Computed values

We ran DFT-r2SCAN on the Hf-Mn compound Hf2Mn in C2/m, #12 and found that its V/N is 19.8 Å3/atom.
When holes in Sc3IrO6 in R-3 is calculated with HSE06 + SOC (remark: The holes are so heavy that they may hop rather than move in bands, which the calculation assumes), the highest power factor normalised by the relaxation time at room temperature is 4.0 ×10¹⁰ W/(m K² s), the highest power factor normalised by the relaxation time at 600 K is 2.6 ×10¹⁰ W/(m K² s) and the highest power factor normalised by the relaxation time at 900 K is 1.8 ×10¹⁰ W/(m K² s).
When the point defect O_P in BaSi7P10 in P1, #1 (Wyck. 1a, frac. coords. 0.54 0.17 0.91) is calculated with r2SCAN with HSE06 band edges, the E(+/0) - E_VBM is 1.35 eV and the E_CBM - E(+/0) is 0.03 eV.
When the point defect Al_Ge in Ge2ON2 in Cmc2_1, #36 is calculated with DD-RSH-CAM (remark: further charges may be stable), the E(0/-) - E_VBM is 2.05 eV and the E_CBM - E(0/-) is 3.67 eV.
When the Ni-Pt compound NiPt3 in P4/mmm, #123 is calculated with DFT-PBEsol, the spin polarisation of the current towards the majority spin is 8 %.
We ran DFT-r2SCAN on the potassium manganese hydride K3MnH6 in Fm-3m, #225 and found that its n-type DOS effective mass is 2.9 m_e, its effective density of states in the conduction band at room temperature is 1.2e+20 per cm³, its ΔE to next CB (same spin) is 0.00 eV, its effective mass of a hole (m*h) is 11 m_e, its DOS effective mass m*_DOS (holes) is 10 m_e and its effective density of states at the valence band edge at room temperature is 8.3e+20 per cm³.
When the Sc-Zr-Zn-In compound ScZrZnIn in Pmmm, #47 is calculated with DFT-r2SCAN, the N(EF) is 0.43 per eV per atom.
When the gadolinium iridium germanide Gd2Ir3Ge5 in Ibam, #72 is calculated with DFT-r2SCAN, the Gd 5d PDOS per atom integrated over occupied states is 2.2, the centre of gravity of the occupied Gd 5d states with respect to the Fermi energy is -3.00 eV, the Gd 4f PDOS per atom integrated over occupied states is 7.1, the centre of gravity of the occupied Gd 4f states with respect to the Fermi energy is -5.50 eV, the Ir 5d PDOS per atom integrated over occupied states is 8.1 and the centre of gravity of the occupied Ir 5d states with respect to the Fermi energy is -3.32 eV.